DFT results

compound & symmetry & system & method & remark & result \\
\hline
Fe5Pt4 & I4/mmm & - & r²SCAN & - & energy above the convex hull 74 meV/atom; cohesive energy 5.35 eV atom⁻¹; electronic density of states at the Fermi level N(E_F) 0.38 per eV per atom; unrenormalized Sommerfeld coefficient γ_0 8.10 mJ/(mol K²); D_calc 14.13 g cm⁻³; formation enthalpy with spin-orbit coupling -0.228 eV atom⁻¹ \\
rhombohedral PtBi2Te & R-3m & - & r2SCAN+rVV10 & - & energy above the convex hull 116 meV/atom; cohesive energy 3.62 eV atom⁻¹; electronic density of states at the Fermi level N(E_F) 0.48 per eV per atom; unrenormalized Sommerfeld coefficient γ_0 4.52 mJ/(mol K²); D_calc 11.28 g cm⁻³; formation enthalpy with spin-orbit coupling -0.099 eV atom⁻¹ \\
orthorhombic SrTm2O4 & Pnma & - & r²SCAN & - & molar heat capacity at constant volume at 50 K 28.0 J/(mol K); molar heat capacity at constant volume at 100 K 69.3 J/(mol K); molar heat capacity at constant volume at 200 K 121.8 J/(mol K); molar heat capacity at constant volume at 298 K 145.6 J/(mol K); molar heat capacity at constant volume at 600 K 165.9 J/(mol K); molar heat capacity at constant volume at 1000 K 171.5 J/(mol K) \\
hexagonal Cu10Si3 & P63/m & - & r²SCAN & - & energy above the convex hull 81 meV/atom; cohesive energy 4.07 eV atom⁻¹; electronic density of states at the Fermi level N(E_F) 0.20 per eV per atom; unrenormalized Sommerfeld coefficient γ_0 6.2 mJ/(mol K²); D_calc 7.74 g cm⁻³ \\
tetragonal Ti3Fe2Ga & P4/mmm & - & r²SCAN & - & energy above the convex hull 24 meV/atom; cohesive energy 4.70 eV atom⁻¹; electronic density of states at the Fermi level N(E_F) 0.42 per eV per atom; unrenormalized Sommerfeld coefficient γ_0 5.88 mJ/(mol K²); D_calc 6.34 g cm⁻³ \\
rhombohedral ordered Sr0.5Ca0.5MgIn2 & R-3m & - & r²SCAN & - & energy above the convex hull 87 meV/atom; cohesive energy 2.49 eV atom⁻¹; electronic density of states at the Fermi level N(E_F) 0.33 per eV per atom; unrenormalized Sommerfeld coefficient γ_0 3.16 mJ/(mol K²); D_calc 4.66 g cm⁻³ \\
hexagonal TiAlGe & P-62m & at the lattice parameters of ScAlGe & PBEsol+DMFT & - & coefficient of the T-linear term in the electronic heat capacity 8.985 mJ/(mol K²) \\
Cs2HgCl & Cmcm & - & r2SCAN+rVV10 & - & energy above the convex hull 56 meV/atom; cohesive energy 2.14 eV atom⁻¹; electronic density of states at the Fermi level N(E_F) 0.60 per eV per atom; unrenormalized Sommerfeld coefficient γ_0 5.68 mJ/(mol K²); D_calc 4.63 g cm⁻³; formation enthalpy with spin-orbit coupling -1.247 eV atom⁻¹ \\
B2 PdCu & Pm-3m & - & r²SCAN & - & direction-averaged CLTE at 300 K 12.95 ×10⁻⁶ K⁻¹; Grüneisen γ(300 K) 2.247; heat capacity C_p at 300 K 49.50 J/(mol K); standard entropy at 298.15 K 70.48 J/(mol K) \\
monoclinic In2Cr3O8 & C2/m & - & r2SCAN+U & - & energy above the convex hull 25 meV/atom; electronic density of states at the Fermi level N(E_F) 0.32 per eV per atom; unrenormalized Sommerfeld coefficient γ_0 9.6 mJ/(mol K²); D_calc 5.88 g cm⁻³ \\
hexagonal AuSb & P63/mmc & - & r²SCAN & - & energy above the convex hull 60 meV/atom; cohesive energy 2.97 eV atom⁻¹; electronic density of states at the Fermi level N(E_F) 0.42 per eV per atom; unrenormalized Sommerfeld coefficient γ_0 1.98 mJ/(mol K²); D_calc 11.16 g cm⁻³; formation enthalpy with spin-orbit coupling 0.011 eV atom⁻¹ \\
orthorhombic Sc2NiPtGa4 & Amm2 & - & r²SCAN & - & energy above the convex hull 11 meV/atom; cohesive energy 4.53 eV atom⁻¹; electronic density of states at the Fermi level N(E_F) 0.36 per eV per atom; unrenormalized Sommerfeld coefficient γ_0 6.72 mJ/(mol K²); D_calc 8.01 g cm⁻³; formation enthalpy with spin-orbit coupling -0.806 eV atom⁻¹ \\
Cu6Sn5 co-doped with Ni (4 of 12 Cu sites) and Al (5 of 10 Sn sites) & - & - & r²SCAN & it fails the test of stability & relative formation volume -2.69 %; formation enthalpy -0.192 eV/atom; decomposition energy (compound minus competing phases) 0.11 eV/atom \\
Fe3NiAs4 & Pm & - & r2SCAN, harmonic & - & vibrational entropy S_vib at 298 K (r2SCAN) 236.0 J/(mol K); r2SCAN frequency of the highest-lying Γ phonon before the LO-TO correction 303 1/cm; r2SCAN most negative phonon frequency (0 if no imaginary modes) 0 1/cm; lowest zone-center optical phonon frequency from r2SCAN (imaginary modes shown as negative) 118 1/cm; mean vibrational frequency from the r²SCAN functional 189 1/cm; zero-point energy (r2SCAN) 35.2 meV/atom \\
tetragonal HfRhAu & I4mm & - & r²SCAN & - & energy above the convex hull 37 meV/atom; cohesive energy 5.82 eV atom⁻¹; electronic density of states at the Fermi level N(E_F) 0.67 per eV per atom; unrenormalized Sommerfeld coefficient γ_0 4.74 mJ/(mol K²); D_calc 15.35 g cm⁻³; formation enthalpy with spin-orbit coupling -0.762 eV atom⁻¹ \\
La2Ni3AuSb4 & P-4m2 & - & r²SCAN & - & energy above the convex hull 57 meV/atom; cohesive energy 4.25 eV atom⁻¹; electronic density of states at the Fermi level N(E_F) 0.35 per eV per atom; unrenormalized Sommerfeld coefficient γ_0 8.2 mJ/(mol K²); D_calc 8.86 g cm⁻³; formation enthalpy with spin-orbit coupling -0.711 eV atom⁻¹ \\
amorphous Zn62Al38 oxide & - & - & r2SCAN+rVV10 & a learned potential made the glass & vibrational entropy at 300 K 2.36 k_B per atom; vibrational zero-point energy 71.9 meV/atom \\
orthorhombic Y2CoRu2 & Immm & - & PBEsol+DMFT & - & coefficient of the T-linear term in the electronic heat capacity 52.65 mJ/(mol K²) \\
orthorhombic La4Sb3O4 & Amm2 & - & r²SCAN & - & energy above the convex hull 8 meV/atom; cohesive energy 5.85 eV atom⁻¹; electronic density of states at the Fermi level N(E_F) 0.13 per eV per atom; unrenormalized Sommerfeld coefficient γ_0 3.3 mJ/(mol K²); D_calc 6.30 g cm⁻³; formation enthalpy with spin-orbit coupling -2.697 eV atom⁻¹ \\
monoclinic SrNi2O4 & P21/m & - & r2SCAN+U & - & 50 K vibrational entropy 7.0 J/(mol K); 100 K vibrational entropy 28.7 J/(mol K); 200 K vibrational entropy 81.2 J/(mol K); 298 K vibrational entropy 128.8 J/(mol K); 600 K vibrational entropy 234.5 J/(mol K); 1000 K vibrational entropy 319.2 J/(mol K) \\
Y2AuN & Cmcm & - & r²SCAN & - & energy above the convex hull 139 meV/atom; cohesive energy 5.43 eV atom⁻¹; electronic density of states at the Fermi level N(E_F) 0.56 per eV per atom; unrenormalized Sommerfeld coefficient γ_0 5.28 mJ/(mol K²); D_calc 8.50 g cm⁻³; formation enthalpy with spin-orbit coupling -1.334 eV atom⁻¹ \\
ZnRhSi2 & P4/nmm & - & PBEsol+DMFT & - & coefficient of the T-linear term in the electronic heat capacity 2.776 mJ/(mol K²) \\
monoclinic Zn2MnTa2O8 & C2/c & - & r2SCAN+U & - & molar heat capacity at constant volume at 50 K 44 J/(mol K); molar heat capacity at constant volume at 100 K 112 J/(mol K); molar heat capacity at constant volume at 200 K 203 J/(mol K); molar heat capacity at constant volume at 298 K 251 J/(mol K); molar heat capacity at constant volume at 600 K 302 J/(mol K); molar heat capacity at constant volume at 1000 K 316 J/(mol K) \\
ZrNi2Al5 & I4/mmm & - & r²SCAN & - & energy above the convex hull 3 meV/atom; cohesive energy 4.74 eV atom⁻¹; electronic density of states at the Fermi level N(E_F) 0.29 per eV per atom; unrenormalized Sommerfeld coefficient γ_0 5.44 mJ/(mol K²); D_calc 4.93 g cm⁻³ \\